compound & symmetry & case & theory & remark & E$_{vac}$ − E$_{VBM}$ [eV] \\
\hline
barium hexafluorostannate & R$\bar{3}$ & (11$\bar{2}$0) surface plane, top layer F, then F, F and BaSn, from the bulk band edges & r²SCAN & - & 9.98 \\
Mg$_2$PbS$_3$ (11$\bar{2}$0) surface & P$\bar{3}$m1, trigonal & 9.5 Å film & r²SCAN & - & 4.67 \\
YMoF$_6$ (01$\bar{1}$2) surface & R$\bar{3}$, rhombohedral & - & r²SCAN & - & 5.51 \\
Ge$_3$(PO$_4$)F$_3$ (11$\bar{2}$0) surface & R3, rhombohedral & F termination above Ge, from the bulk band edges & HSE06 & - & 8.02 \\
ordered Sr$_{0.75}$Ca$_{0.25}$CuO$_2$ (001) surface & Pmmm, orthorhombic & SrO termination above CuO, SrO, CuO and CaO, from the bulk band edges & HSE06 & - & 3.72 \\
K2TiF6 & P-3m1 & (01-11) surface, ending in 2 F over F, from the bulk band edges & HSE06 & - & 10.56 \\
stannite Cu$_2$CdGeS$_4$ (110) surface & - & half a plane of Cu termination above S, from the bulk band edges & HSE06 & - & 6.16 \\
Cs$_2$AgRhCl$_6$ (111) surface & Fm$\bar{3}$m, cubic & - & r²SCAN & - & 5.66 \\
ordered Ba$_{0.5}$Sr$_{0.5}$Nb$_2$O$_6$ (001) surface & P4/mmm, tetragonal & half a plane of BaO$_2$ termination above Nb$_2$O$_4$, from the bulk band edges & r²SCAN & - & 5.50 \\
Ga3Si4S3 & P-3m1 & (0001) surface & r2SCAN+rVV10 & - & 5.16 \\
Ga$_2$BiSb (110) surface & I$\bar{4}$2d, tetragonal & - & r2SCAN+rVV10 & - & 4.40 \\
CdSiN$_2$ (110) surface & I$\bar{4}$2d, tetragonal & 16.9 Å film & HSE06 & - & 6.21 \\
Ba3Fe2PtO9 & P63mc & (10-10) surface, ending in half a plane of Ba2Fe2 over O, from the bulk band edges & r²SCAN & - & 3.82 \\
InGa$_2$As$_3$ (010) surface & Cc, monoclinic & InGaAs termination above As, from the bulk band edges & HSE06 & - & 5.22 \\
BaAu$_2$O$_4$ (001) surface & I4$_1$/a, tetragonal & half a plane of Au termination above 2 O, from the bulk band edges & r²SCAN & - & 5.59 \\
ordered Ba$_{0.25}$Sr$_{0.75}$ZrO$_3$ (010) surface & Pm, monoclinic & 2 O termination above 2 Zr, from the bulk band edges & HSE06 & - & 6.41 \\
Rb2ZrBr6 & - & (111) film, about 12 Å thick (on the ordered crystal's own axes), with K for the outermost Rb & HSE06 & - & 7.23 \\
hexagonal Na$_2$CO$_3$ (10$\bar{1}$1) surface & - & - & r2SCAN+rVV10 & - & 4.78 \\
SrEr$_2$S$_4$ (001) surface & Pnma, orthorhombic & S termination above S and Sr, from the bulk band edges & HSE06 & 4f levels left out & 6.37 \\
CdPo (100) surface & P4$_2$/mnm, tetragonal & - & r²SCAN & - & 5.24 \\
AgHg$_2$BS$_4$ (110) surface & Pmn2$_1$, orthorhombic & Ag termination above S, from the bulk band edges & r²SCAN & - & 5.56 \\
Be4Ni3Al5O16 & P-1 & (1-12) surface & r²SCAN & - & 6.67 \\
Mg$_2$Al$_2$Se$_3$Te$_2$ & P$\bar{3}$m1, trigonal & freestanding sheet, 1 layer & r2SCAN+D4 & - & 5.36 \\
Mn$_2$AlCr$_3$Se$_8$ (01$\bar{1}$2) surface & R$\bar{3}$m, rhombohedral & half a plane of Mn termination above 2 Se and AlCr, from the bulk band edges & HSE06 & - & 5.76 \\
Ga3AlP3As & Pmm2 & (100) surface, 9.7 Å film & r²SCAN & - & 5.53 \\
K3AuSn4 & Pmmn & (110) surface & r2SCAN+rVV10 & - & 2.74 \\
Ga$_3$Te$_2$Se (001) surface & Cmcm, orthorhombic & - & r2SCAN+rVV10 & - & 5.29 \\
AgTeI & C2/m & (100) surface, 10.9 Å film & PBEsol & - & 5.24 \\
In(SeO$_3$)(OH) & P$\bar{1}$, triclinic & (001) surface, 2 O termination above Se, from the bulk band edges & r²SCAN & - & 7.46 \\
BiIn$_2$SbTe$_6$ & Pm, monoclinic & freestanding sheet, 2 layers & r2SCAN+D3(BJ) & doubtful & 4.77 \\
Ba$_2$Sn (101) surface & Pnma, orthorhombic & BaSn termination above Ba, from the bulk band edges & r²SCAN & - & 2.56 \\
Si2ON2 & Cmc21 & (110) surface & r2SCAN+rVV10 & - & 6.93 \\